Calculated properties

crystal, symmetry, theory, result
monoclinic ordered LiBa0.5Sr0.5Bi, C2/m, HSE06 hybrid DFT, cell volume (12 atoms) 375.1 Å³
cubic LaNbO4, F-43m, r2SCAN+D3(BJ)-ATM, cell volume (24 atoms) 856.9 Å³
Fe10B4GaGe, I422, DFT (PBEsol), cell volume (Z = 2) 316.9 Å³
beta-FeB, Pnma, r2SCAN meta-GGA, cell volume 64.96 Å³; number of atoms in the cell 8
Sc6Ga2C, Fm-3m, PET-OMAD-S (machine-learned potential), cell volume (Z = 4) 677.9 Å³
orthorhombic Al4As2InP3, Imm2, HSE06 hybrid DFT, cell volume 447.0 Å³; number of formula units Z 2
monoclinic Au2Pd2W, Cm, DFT-LDA, cell volume (10 atoms) 152.4 Å³
ZnGa2SiN4, Pmn21, HSE06 hybrid DFT, cell volume 173.1 Å³; number of formula units Z 2
Cs2MoF6, P-3m1, MACE-MPA-0 (machine-learned potential), cell volume 189.2 Å³; number of formula units Z 1
tetragonal Al2GaN3, I-4m2, PET-OMat-S (machine-learned potential), cell volume 132.1 Å³; number of atoms in the cell 12
chalcocyanite (CuO4S), -, BEEF-vdW, cell volume (Z = 4) 294.0 Å³
CaRhP, P42/mmc, r2SCAN meta-GGA, cell volume 137.9 Å³; number of formula units Z 2
NbTiS4, P-1, r2SCAN+D3(BJ), cell volume 114.6 Å³; number of formula units Z 1
tetragonal BiCaK, P4/nmm, DFT (PBE), cell volume (Z = 2) 249.7 Å³; volume per atom 41.61 Å³
hexagonal CdGeIn2O6, P-6m2, r2SCAN+rVV10, cell volume (Z = 1) 128.9 Å³; volume per atom 12.89 Å³
triclinic STeW, P1, MACE-MPA-0+D3(BJ) (machine-learned potential), cell volume (Z = 4) 260.6 Å³
Er2Mg11Si, P4/nmm, r2SCAN meta-GGA, cell volume 640.6 Å³; number of formula units Z 2
B1 InN, -, DFT (PBEsol), cell volume 100.4 Å³; number of atoms in the cell 8
orthorhombic Hg4S3Se, Pmn2_1, r2SCAN+rVV10, cell volume 422.9 Å³; number of formula units Z 2
trigonal GePb2Sn, P3m1, r2SCAN+SOC, cell volume 280.7 Å³; number of formula units Z 2
orthorhombic Ag2CdSe3SnTe, Ama2, r2SCAN meta-GGA, cell volume (32 atoms) 946.2 Å³
monoclinic ordered PbSe1.5S0.5, Pm, PET-OMat-S (machine-learned potential), cell volume 190.3 Å³; number of atoms in the cell 6
orthorhombic K2Pt3S4, Fddd, r2SCAN meta-GGA, cell volume 1722 Å³; number of formula units Z 8
Hf4ZrCo5, P4/mmm, DFT (PBEsol), cell volume 152.2 Å³; number of atoms in the cell 10